Computed values

Sr$_{2}$Cu$_{2}$FeAlO$_{7}$ (Ima2, no. 46) by r2SCAN+U → bulk modulus B$_{0}$ 121 GPa
MnNi$_{7}$ (Fm$\bar{3}$m, no. 225) by r2SCAN → bulk modulus B$_{0}$ 204 GPa
CaLiYIn (F$\bar{4}$3m, no. 216) by SevenNet-l3i5 (machine-learned potential) → bulk modulus B$_{0}$ 38 GPa
Rb$_{2}$NaErF$_{6}$ (Fm$\bar{3}$m, no. 225) by r2SCAN → bulk modulus B$_{0}$ 42 GPa
LuIrSi3 (I4mm) by PBEsol → bulk modulus B$_{0}$ 143 GPa
NiV$_{2}$O$_{6}$ (P$\bar{1}$, no. 2) by r2SCAN+U → bulk modulus B$_{0}$ 108 GPa
LaMgPt$_{2}$Ge$_{2}$ (P$\bar{3}$m1, no. 164) by r2SCAN → bulk modulus B$_{0}$ 116 GPa
CsCd$_{4}$As$_{3}$ (P4/mmm, no. 123) by PBEsol → bulk modulus B$_{0}$ 30 GPa
BaSrCrRuO6 (P63mc) by r2SCAN → bulk modulus B$_{0}$ 115 GPa
FeNi$_{4}$ (Immm, no. 71) by r2SCAN → bulk modulus B$_{0}$ 212 GPa
PrAlO3 (R-3c) by PBEsol → bulk modulus B$_{0}$ 199 GPa
Na$_{3}$LiWO$_{5}$ (P$\bar{1}$, no. 2) by r2SCAN → bulk modulus B$_{0}$ 68 GPa